V6GeSi (Pm-3) by r2SCAN → electronic DOS at the Fermi energy 1.13 per eV per atom